Computed values

Formula, Space group, Theory, Result
Ga4GeS4, Pa-3, r²SCAN, NN Ga–S separation 2.31 Å; NN Ga–Ge separation 2.44 Å
rhombohedral RhS2Br12, #166, r2SCAN+rVV10, NN S–Br separation 2.26 Å; NN Rh–Br separation 2.47 Å
cubic AuAsF6, #206, r²SCAN, NN As–F separation 1.75 Å; NN Au–F separation 2.51 Å
monoclinic In3TiBr6, #14, r2SCAN+U+rVV10, NN Ti–Br separation 2.57 Å; NN In–Br separation 3.14 Å
trigonal Y3Zn2Ga, #164, r²SCAN, NN Y–Zn separation 3.01 Å; NN Y–Ga separation 3.09 Å
triclinic TaNi8Rh6, #2, r²SCAN, closest Ni–Ni contact distance 2.53 Å; NN Ni–Rh separation 2.55 Å; NN Ta–Ni separation 2.59 Å
VAuGa, P4/nmm, r²SCAN, closest V–V contact distance 2.57 Å; NN V–Ga separation 2.65 Å; NN Au–Ga separation 2.69 Å
GaCr2Se4, Fd-3m, r²SCAN, NN Ga–Se separation 2.47 Å; NN Cr–Se separation 2.57 Å